Computed values

- MgAlB14 (Imma), at 300 K: r2SCAN (remark: metallic, and in good metals electrons carry most of the heat; the lattice part leaves out scattering by electrons, so may be too high) lattice thermal conductivity within one 100 nm grain (a) 10 W/(m K), lattice thermal conductivity within one 100 nm grain (b) 5.8 W/(m K), lattice thermal conductivity within one 100 nm grain (c) 7.4 W/(m K)
- ZrCl3 (C2/m, #12), at T = 300 K: r2SCAN+rVV10 lattice thermal conductivity within one 100 nm grain (a) 2.0 W/(m K), lattice thermal conductivity within one 100 nm grain (b) 2.4 W/(m K), lattice thermal conductivity within one 100 nm grain (c) 0.66 W/(m K)
- MgMnO(PO4) (Cc, #9), at T = 300 K: r2SCAN+U lattice thermal conductivity within one 100 nm grain (a) 3.1 W/(m K), lattice thermal conductivity within one 100 nm grain (b) 3.4 W/(m K), lattice thermal conductivity within one 100 nm grain (c) 3.4 W/(m K)
- SrZnO2 (R-3m, #166), at T = 600 K: r2SCAN lattice thermal conductivity within one 100 nm grain (a) 3.2 W/(m K), lattice thermal conductivity within one 100 nm grain (b) 3.2 W/(m K), lattice thermal conductivity within one 100 nm grain (c) 5.2 W/(m K)
- Cu2FeF6 (P21/c, #14), at T = 300 K: r2SCAN+U lattice thermal conductivity within one 100 nm grain (a) 2.3 W/(m K), lattice thermal conductivity within one 100 nm grain (b) 1.9 W/(m K), lattice thermal conductivity within one 100 nm grain (c) 3.3 W/(m K)
- Mn5CrO12 (C2/m), at 600 K: r2SCAN+U+rVV10 lattice thermal conductivity within one 100 nm grain (a) 28 W/(m K), lattice thermal conductivity within one 100 nm grain (b) 26 W/(m K), lattice thermal conductivity within one 100 nm grain (c) 2.1 W/(m K)
- Mg2PdO4 (Cmmm, #65), at T = 600 K: r2SCAN lattice thermal conductivity within one 100 nm grain (a) 5.3 W/(m K), lattice thermal conductivity within one 100 nm grain (b) 4.1 W/(m K), lattice thermal conductivity within one 100 nm grain (c) 17 W/(m K)
- IrSF (R3m, #160), at T = 300 K: r2SCAN+rVV10 lattice thermal conductivity within one 100 nm grain (a) 21 W/(m K), lattice thermal conductivity within one 100 nm grain (b) 21 W/(m K), lattice thermal conductivity within one 100 nm grain (c) 1.1 W/(m K)